Calculated properties

Compound; Symmetry; System; Method; Remark; Result
ordered Hf0.5Zr0.5SSe; Cm, no. 8; +1% axial strain in the [010] direction; PET-MAD-S 1.6+D3(BJ) (machine-learned potential); -; lowest optical phonon at the zone centre (negative if imaginary) 61.56 cm⁻¹
Nb3WSe2S6; Imm2, no. 44; -; r2SCAN+rVV10; -; "magnetisation 0.092 T; spin polarisation at Fermi level -18 %"
luzonite (Cu3AsS4); -; -; r2SCAN with spin–orbit coupling; The undoped crystal's own electrons and holes change the coefficient by 10 μV/K or more up to 10²⁰ per cm³ at 300 K, up to 10²⁰ at 600 K and up to 10²¹ at 900 K, and the second set's often at heavier doping and lower temperature too. Those values hang on the overlap, and on giving electrons and holes the same relaxation time. r2SCAN can close a real gap. HSE06 gives these bands a gap of 0.72 eV; "undoped conductivity over relaxation time (300 K) 2.1 ×10¹⁸ per Ω m s; undoped conductivity over relaxation time (600 K) 6.5 ×10¹⁸ per Ω m s; undoped conductivity over relaxation time (900 K) 12 ×10¹⁸ per Ω m s"
SrMgO4; C2, no. 5; -; HSE06; -; volume 12.3 Å³ per atom
Ba5Zr2N6; C2/c, no. 15; -; r2SCAN; -; formation energy -1.09 eV per atom
SrMg5Ga2; Immm, no. 71; (100) surface, outermost layer SrMg5Ga2, subsurface SrMg5Ga2; r2SCAN; -; "outer atoms move out from slab middle (Ga) -0.21 Å; outer atoms move out from slab middle (Sr) -0.27 Å"
Ba2MnSe3; Pnma; at 600 K; r2SCAN+rVV10; -; "median free path (heat carriers) 11 nm; median speed (heat carriers) 1.8 km/s; median lifetime (heat carriers) 6.1 ps"
InCrF4; C2/c, no. 15; -; r2SCAN+U; -; distance to the next valence band of its spin 1.95 eV
Ti4Si2N7; P-3m1, no. 164; -; r2SCAN; -; net magnetic moment 0.00 μB per atom
BaSrZnGa; R3m, no. 160; -; r2SCAN+rVV10; -; "elastic constant (C11) 44.9 GPa; elastic constant (C12) 6.3 GPa; elastic constant (C13) 9.5 GPa; elastic constant (C33) 25.9 GPa; elastic constant (C44) 5.7 GPa; elastic constant (C14) 3.0 GPa"
PuSbTe; P4/nmm, no. 129; -; r2SCAN+rVV10; -; "plasma frequency 1.86 eV; rms Fermi velocity 5.46 ×10⁵ m/s; resistivity times mean free path 89.6 ×10⁻¹⁶ Ω m²; lowest plasma frequency 0.52 eV; highest plasma frequency 2.25 eV; resistivity times mean free path along best axis 62.4 ×10⁻¹⁶ Ω m²"
chalcopyrite CuBSe2; I-42d; +1.5% biaxial strain in the (001) plane; r2SCAN+D3(BJ); -; static dielectric constant 9.8
NaHP2O6; C2/c, no. 15; -; r2SCAN; -; "nearest neighbours (H–O) 1.19 Å; nearest neighbours (P–O) 1.46 Å; nearest neighbours (Na–O) 2.20 Å"
CaY2Si3O10; P-1, no. 2; -; r2SCAN; -; mean electron effective mass 0.55 electron masses
Sr2YPaP4; P2/m, no. 10; -; r2SCAN; -; r2SCAN gap without the coupling 0.57 eV
Ni2Pd4As3; Amm2; -; r2SCAN; -; "elastic constant (C44) 36.8 GPa; elastic constant (C55) 7.2 GPa; elastic constant (C66) 31.0 GPa"